Simulation summary

- Ta₃CoN (P1̄): r²SCAN Ta–N nearest-neighbor distance 2.12 angstrom, Ta–Co nearest-neighbor distance 2.45 angstrom
- Ru2SiB2 (I4/mmm): r²SCAN NN B–B separation 2.05 angstrom, Ru–B nearest-neighbor distance 2.19 angstrom, Ru–Si nearest-neighbor distance 2.50 angstrom
- La₂Fe₅Co₁₂ (R3̄m): r²SCAN NN Fe–Fe separation 2.34 angstrom, NN Co–Co separation 2.40 angstrom, Fe–Co nearest-neighbor distance 2.41 angstrom, La–Co nearest-neighbor distance 3.07 angstrom
- NaTiCl₂F₂ (C2/c): r2SCAN+U Ti–F nearest-neighbor distance 1.88 angstrom, Na–F nearest-neighbor distance 2.26 angstrom, Ti–Cl nearest-neighbor distance 2.50 angstrom
- CaRh₂GaP (I4mm): r²SCAN Rh–P nearest-neighbor distance 2.32 angstrom, Rh–Ga nearest-neighbor distance 2.48 angstrom, Ca–Ga nearest-neighbor distance 3.14 angstrom
- BaYCoMnO₅ (P4mm): r2SCAN+U Mn–O nearest-neighbor distance 1.98 angstrom, Co–O nearest-neighbor distance 1.99 angstrom, Y–O nearest-neighbor distance 2.36 angstrom, Ba–O nearest-neighbor distance 2.76 angstrom
- Hf₂Co₃CuAl₂ (P3m1): r²SCAN NN Co–Co separation 2.39 angstrom, Co–Al nearest-neighbor distance 2.48 angstrom, Cu–Al nearest-neighbor distance 2.50 angstrom, Hf–Co nearest-neighbor distance 2.64 angstrom
- K₂WO₂F₄ (C2/m): r²SCAN W–O nearest-neighbor distance 1.81 angstrom, W–F nearest-neighbor distance 1.92 angstrom, K–F nearest-neighbor distance 2.81 angstrom
- La₂NiGaO₆ (C2/m): r2SCAN+U Ni–O nearest-neighbor distance 1.90 angstrom, Ga–O nearest-neighbor distance 1.92 angstrom, La–O nearest-neighbor distance 2.39 angstrom
- YSc3C2S2 (P3m1): r²SCAN Sc–C nearest-neighbor distance 2.36 angstrom, Y–C nearest-neighbor distance 2.45 angstrom, Sc–S nearest-neighbor distance 2.67 angstrom
- PdP₂O₆ (C2/c): r²SCAN P–O nearest-neighbor distance 1.49 angstrom, Pd–O nearest-neighbor distance 2.00 angstrom
- AgMg₂F₅ (Cmcm): r²SCAN Mg–F nearest-neighbor distance 1.96 angstrom, Ag–F nearest-neighbor distance 2.39 angstrom